Calculated properties

[SevenNet-0 (machine-learned potential)] MgMoTi2 (space group P4/mmm) (remark: doubtful: it relaxed to a cell whose proportions differ from the given one's by over 8%): volume = 18 Å^3/atom
[r2SCAN+rVV10] pyrochlore gadolinium hafnate, face: (1 1 1): surface energy γ of the (111) face with its energetically favored termination = 1.43 J/m2
[PBE0] HfSiO4 (hafnium orthosilicate) (space group I4_1/amd), F substitutional on O next to an Al substitutional on Si: trap level Et − Ev (+/0) = 0.58 eV
[r2SCAN+rVV10 with HSE06 band edges] BaSb2F12 (barium hexafluoroantimonate) (space group P-1), H interstitial: unpaired-electron count n_unp at a net charge of +1 = 0.00, unpaired-electron count n_unp at a net charge of 0 = 1, unpaired-electron count n_unp at a net charge of -1 = 0.00
[Boltzmann transport at a constant relaxation time (r2SCAN's bands fitted to HSE06's, with spin-orbit coupling)] BiSb3Te6 (space group R3m), temperature: 300, bands: hse06: Seebeck coefficient α (no doping, 300 K) = 194 μV/K
[r2SCAN+U] MnSnSb2O8 (space group Cmmm), at 300 K: cubic anharmonicity of the forces at classical thermal amplitudes as a percentage of the harmonic term = 14, four-phonon percentage of the total scattering rate of heat-carrying phonons = 4, Wigner coherence term as a percentage of total κL = 1
[r2SCAN meta-GGA] orthorhombic Dy2O5Ti, at a temperature of 600 K: lattice thermal conductivity along the a axis = 3.0 W m-1 K-1, lattice thermal conductivity along the b axis = 5.3 W m-1 K-1, κL,c = 3.4 W m-1 K-1
[r2SCAN+rVV10] CdH2O4Pt (001) (space group P2_1/c): surface energy σ = 1.3 J/m2
[r2SCAN meta-GGA] ErGeLi (10-10) (space group P-62m), terminated by ErGeLi over Li and, on the other side, terminated by Li over Ge: mean surface excess energy per unit area = 1.39 J/m2, average isotropic surface stress (positive = tensile) = -0.4 N/m
[r2SCAN+rVV10] non-crystalline Si–Al–Zr–O (18.9 at.% Si, 14.3 at.% Al, 2.5 at.% Zr and 64.3 at.% O) (remark: a learned potential made the glass): high-frequency dielectric constant = 2.49, total static dielectric constant = 5.71
[r2SCAN meta-GGA] V5B2P (space group I4/mcm): mean Bader atomic volume of vanadium = 9.7 Å3, mean Bader atomic volume of boron = 10.2 Å3, mean Bader atomic volume of phosphorus = 16.9 Å3
[WC] BaHfO8Pb5 (space group Immm): computed E_gap = 0.9 eV
[r2SCAN meta-GGA] MgHgSe2 (space group Pmn21): band gap Eg neglecting spin-orbit coupling (r2SCAN) = 0.88 eV
[r2SCAN+U shifted to the HSE06 gap] V3O7 (trivanadium heptoxide) (space group C2/c): computed absorption edge offset above Eg = 0.60 eV, direct absorption onset at α = 10 μm⁻¹ = 4.17 eV, linear absorption coefficient (direct transitions, 589 nm) = 0.00 per μm, η_max of an ideal 0.5 μm thick solar cell (direct transitions only) = 7.9 %
[r2SCAN+rVV10] CmBr2F (space group R3m): effective valence band density of states (300 K) = 2.3e+19 cm^-3, energy offset ΔE to the next same-spin valence band = 0.26 eV, magnitude of the VBM offset between spin channels = 0.15 eV
[a learned potential, on a structure that the potential relaxed and DFT didn't] Rb2BiInO3F3 (space group R3m): volume after relaxation with a machine-learning interatomic potential instead of DFT = 16.43 Å^3/atom, formation energy from a machine-learning potential on its own relaxed structure without DFT relaxation = -2.019 eV/atom, ΔE_MLIP vs. competing phases (MLIP-relaxed, not DFT-relaxed) = 170 meV per atom
[PET-OMat-S (machine-learned potential)] La4PAsSb2 (space group P2/m), +1% uniaxial strain along [001]: lowest zone-center optical phonon frequency (negative if imaginary) = 65.52 cm^-1
[r2SCAN meta-GGA] Co2CuZr3 (space group P4/mmm), +1% isotropic strain within the (001) plane: mean density of states in a window of roughly ±0.2 eV centred on EF = 0.887 states/eV per atom, strain-induced change in total energy = 1.639 meV per atom, mean biaxial stress (tension positive) = 2.087 GPa
[r2SCAN+SOC] MgCr2Te4 (space group Fd-3m): local orbital moment on Cr for spin quantisation along the a axis = 0.017 μ_B, local orbital moment on Te for spin quantisation along the a axis = 0.008 μ_B
[r2SCAN+rVV10 with HSE06 band edges] tetragonal GeO2 (110)/ThO2 (110) heterostructure: valence band offset ΔEv (positive if lower in ThO2) = -3.30 eV, conduction band offset ΔEc (positive if lower in ThO2) = -5.58 eV
[r2SCAN meta-GGA] BiO2 (bismuth tetroxide) (space group P4_2/mnm): CIELAB lightness L* = 43, a* value = -5, CIELAB b* = -17, C* (CIELAB color) = 18
[r2SCAN meta-GGA] Co6GeIn (space group P4/mmm): ε_misfit on InP(001) (best match with symmetry retained) = 2.8 %, smallest commensurate supercell area on InP(001) with strain ≤ 2% = 175 Å², epitaxial strain on InP(001) (best simple symmetry-preserving lattice match) = 2.8 %, ε_misfit on InP(001) (best simple lattice match) = 2.8 %
[DFT (PBEsol)] LaNiPtSn (space group R3m): elastic stiffness constant C13 = 66.51 GPa, elastic stiffness constant C33 = 105.4 GPa, elastic stiffness constant C44 = 28.98 GPa, free-carrier plasma energy averaged over all directions = 4.526 eV, ωp (basal plane) = 5.126 eV, c-axis Drude plasma frequency = 2.986 eV
[r2SCAN meta-GGA] AuMgSr2 (space group R3m): ρ0λ within the basal plane = 18.14 10⁻¹⁶ Ω m², out-of-plane (c-axis) ρλ product = 20.18 10⁻¹⁶ Ω m²